First-principles data

We ran r²SCAN with HSE06 band edges on a H interstitial (H_i) in spinel zinc rhodate (under the most favorable growth conditions for the defect) and found that its defect formation energy with EF halfway between the VBM and CBM is 2.00 eV.